DFT results

Within r2SCAN, Zr2CuZn6 (P-3m1) is found to have an elastic constant C11 of 169 GPa, an elastic constant C12 of 79.3 GPa, an elastic constant C13 of 96.2 GPa, an elastic constant C33 of 134 GPa, an elastic constant C44 of 41.6 GPa and an elastic constant C14 of 30.4 GPa.